Q: What does an independent-particle absorption spectrum (r2SCAN+rVV10, shifted to HSE06's gap) give for InGa3Se4 (#160) (gap: HSE06, wavelength: 589, thickness: 500)?
A: The calculated energy of the absorption threshold above the fundamental gap is 0.21 eV, the spread in the absorption edge across light polarizations is 1.23 eV, the optical absorption coefficient α at 589 nm is 1.57 per μm, the theoretical maximum solar cell efficiency for a film 500 nm thick is 22.9 %, the refractive index at 589 nm is 2.94 and the Δn(589 nm) is 0.012.

Task: estimate the DFT-r2SCAN result for In3OBr (R3m) (gap: own, wavelength: 589, thickness: 500).
Answer: calculated energy of the absorption threshold above the fundamental gap 0.03 eV, calculated Kane energy E_P of the lowest direct interband transition 0.61 eV, spread in the absorption edge across light polarizations 0.38 eV, optical absorption coefficient α at 589 nm 18.50 per μm and theoretical maximum solar cell efficiency for a film 500 nm thick 31.8 %

Q: What does an independent-particle absorption spectrum (r2SCAN, shifted to HSE06's gap) give for Na3Lu5Au2O10 (#166) (gap: HSE06, wavelength: 589, thickness: 500)?
A: The calculated energy of the absorption threshold above the fundamental gap is 0.00 eV, the spread in the absorption edge across light polarizations is 1.13 eV, the optical absorption coefficient α at 589 nm is 0.00 per μm, the theoretical maximum solar cell efficiency for a film 500 nm thick is 0.6 %, the refractive index at 589 nm is 2.17 and the Δn(589 nm) is 0.189.

Q: What does an independent-particle absorption spectrum (r2SCAN+D4, shifted to HSE06's gap) give for GaRhI6 (#22) (gap: HSE06, wavelength: 589, thickness: 500)?
A: The calculated energy of the absorption threshold above the fundamental gap is 0.35 eV, the spread in the absorption edge across light polarizations is 0.12 eV, the optical absorption coefficient α at 589 nm is 1.61 per μm, the theoretical maximum solar cell efficiency for a film 500 nm thick is 17.4 %, the refractive index at 589 nm is 3.14 and the Δn(589 nm) is 0.165.

Task: estimate the an independent-particle absorption spectrum (r2SCAN, shifted to HSE06's gap) result for K2PdC2 (#71) (gap: HSE06, wavelength: 589, thickness: 500).
Answer: calculated energy of the absorption threshold above the fundamental gap 0.00 eV, spread in the absorption edge across light polarizations 0.69 eV, optical absorption coefficient α at 589 nm 0.00 per μm and theoretical maximum solar cell efficiency for a film 500 nm thick 20.4 %

Q: What does an independent-particle absorption spectrum (r2SCAN, shifted to HSE06's gap) give for PdBr2 (P21/c) (gap: HSE06, wavelength: 589, thickness: 500)?
A: The calculated energy of the absorption threshold above the fundamental gap is 0.05 eV, the spread in the absorption edge across light polarizations is 0.20 eV, the optical absorption coefficient α at 589 nm is 4.75 per μm, the theoretical maximum solar cell efficiency for a film 500 nm thick is 20.2 %, the refractive index at 589 nm is 5.46 and the Δn(589 nm) is 3.325.

Task: estimate the an independent-particle absorption spectrum (r2SCAN+rVV10, shifted to G0W0's gap) result for CsGeBr2Cl (#63) (gap: G0W0, wavelength: 589, thickness: 500).
Answer: calculated energy of the absorption threshold above the fundamental gap 0.21 eV, refractive index at 589 nm 2.09 and Δn(589 nm) 0.084

Task: estimate the an independent-particle absorption spectrum (r2SCAN+D4, shifted to HSE06's gap) result for ZrNbI5 (#2) (gap: HSE06, wavelength: 589, thickness: 500).
Answer: calculated energy of the absorption threshold above the fundamental gap 0.15 eV, refractive index at 589 nm 2.57 and Δn(589 nm) 0.763